Calculated properties

| Crystal | Symmetry | Theory | S-site bond distance averaged over the first neighbor shell [Å] |
|---|---|---|---|
| Mo3WS12 | Cm | r²SCAN+rVV10 | 2.264 |
| NaTlCdS2 | C2/m | DFT (PBEsol) | 2.869 |